DFT results

Within r2SCANh, K2Cu2ZrS4 [C2/m] is found to have a total magnetic moment per formula unit of 0.00 μB.

CrGe15Te8Se8 [P1] was studied in r²SCAN, where its total spin moment equals 4.00 μB/formula unit.

CdRh2O4 [Fd-3m] was studied in PBEsol, where its magnetic moment equals 0.00 μB/formula unit.

Sc3TiNi2 [Fd-3m] was studied in r²SCAN, where its magnetic moment equals 0.00 μB per formula unit.

Mg3HfO2(BO3)2 [P21/c] was studied in r2SCAN+rVV10, where its net moment equals 0.00 μB/formula unit.

Within r²SCAN, AgCu3Al4O8 [R-3m] is found to have a magnetic moment per formula unit of 0.00 μB.

Within r2SCAN+rVV10, K2Ge2O5 [C2/c] is found to have a total spin moment per formula unit of 0.00 μB.

Within r²SCAN, TlCuMnS3 [P2_1/m] is found to have a total spin moment per formula unit of 3.15 μB.